MnAs2O6 (space group P-31m) by r2SCAN+U -> unit cell volume (9 atoms) 94.41 Å³, volume per atom 10.49 Å³